{"formula": "orthorhombic LaPdNi₄", "sg": "Cmmm", "xc": "r²SCAN", "magnetization M [μB/atom]": 0.3}
{"formula": "cubic RaAu", "sg": "Pm3̄m", "xc": "r²SCAN", "magnetization M [μB/atom]": 0.0}